Computed values

K3Sc3HfSe8 in No. 166 | r2SCAN+rVV10 | convex hull distance ΔE_hull 1 meV atom⁻¹ | atomization energy per atom 4.75 eV atom⁻¹ | ρ 4.36 g/cm³ | formation energy E_f calculated with spin–orbit coupling (SOC) -1.830 eV atom⁻¹
IrPTe in No. 14 | r²SCAN | convex hull distance ΔE_hull 0.0 meV atom⁻¹ | atomization energy per atom 4.85 eV atom⁻¹ | ρ 10.05 g/cm³ | formation energy E_f calculated with spin–orbit coupling (SOC) -0.574 eV atom⁻¹
cubic Sr2CdWO6 | r²SCAN | convex hull distance ΔE_hull 69 meV atom⁻¹ | atomization energy per atom 5.53 eV atom⁻¹ | ρ 6.77 g/cm³ | formation energy E_f calculated with spin–orbit coupling (SOC) -2.559 eV atom⁻¹
Mg3PtO2(BO3)2 in No. 12 | r²SCAN | convex hull distance ΔE_hull 0.0 meV atom⁻¹ | atomization energy per atom 5.72 eV atom⁻¹ | ρ 5.07 g/cm³ | formation energy E_f calculated with spin–orbit coupling (SOC) -2.447 eV atom⁻¹
Cs2CoS2 in No. 72 | r2SCAN+rVV10 | convex hull distance ΔE_hull 0.0 meV atom⁻¹ | atomization energy per atom 3.61 eV atom⁻¹ | ρ 4.21 g/cm³
C24H30N4O6P2 in P-1 | r2SCAN+rVV10 | convex hull distance ΔE_hull 158 meV atom⁻¹ | atomization energy per atom 4.86 eV atom⁻¹ | ρ 1.54 g/cm³
TiI2Cl in Cmcm | r2SCAN+U+rVV10 | convex hull distance ΔE_hull 21 meV atom⁻¹ | ρ 4.20 g/cm³ | formation energy E_f calculated with spin–orbit coupling (SOC) -1.225 eV atom⁻¹
Rb2Fe(SO4)2·6H2O in No. 14 | r2SCAN+U | convex hull distance ΔE_hull 0.0 meV atom⁻¹ | ρ 2.54 g/cm³ [experimental value: density 2.516 g/cm³]
In2O3 in Pbca | r²SCAN | convex hull distance ΔE_hull 32 meV atom⁻¹ | atomization energy per atom 4.48 eV atom⁻¹ | ρ 7.36 g/cm³ [experimental value: In2O3 (D5_3, Ia-3): density 7.179 g/cm³; In2O3 (Ia-3): cohesive energy 4.49 eV per atom]
erbium triiodide in No. 12 | r2SCAN+rVV10 (remark: 4f levels left out) | convex hull distance ΔE_hull 0.0 meV atom⁻¹ | ρ 5.47 g/cm³ | formation energy E_f calculated with spin–orbit coupling (SOC) -1.578 eV atom⁻¹ [experimental value: ErI3 (R-3): formation enthalpy -586.2 kJ/mol (298 K); ErI3 (hexagonal, R-3): density 5.5 g/cm³ (approximate)]
LaYBr6 in No. 12 | r2SCAN+rVV10 | convex hull distance ΔE_hull 81 meV atom⁻¹ | atomization energy per atom 4.32 eV atom⁻¹ | ρ 4.16 g/cm³
Am(SO4)2·4H2O in No. 70 | r2SCAN+rVV10 | convex hull distance ΔE_hull 10 meV atom⁻¹ | atomization energy per atom 4.17 eV atom⁻¹ | ρ 3.81 g/cm³ | formation energy E_f calculated with spin–orbit coupling (SOC) -1.502 eV atom⁻¹
double perovskite Ca2MgIrO6 | r²SCAN | convex hull distance ΔE_hull 0.0 meV atom⁻¹ | atomization energy per atom 5.32 eV atom⁻¹ | ρ 5.69 g/cm³ | formation energy E_f calculated with spin–orbit coupling (SOC) -2.326 eV atom⁻¹
Sr3Be2O5 in No. 14 | r²SCAN | convex hull distance ΔE_hull 3 meV atom⁻¹ | atomization energy per atom 5.70 eV atom⁻¹ | ρ 4.31 g/cm³
LaPmO2Br2 in No. 99 | r2SCAN+rVV10 (remark: 4f levels left out) | convex hull distance ΔE_hull 5 meV atom⁻¹ | ρ 6.38 g/cm³
MgTeO4 in No. 30 | r²SCAN | convex hull distance ΔE_hull 21 meV atom⁻¹ | atomization energy per atom 4.31 eV atom⁻¹ | ρ 5.45 g/cm³ | formation energy E_f calculated with spin–orbit coupling (SOC) -1.742 eV atom⁻¹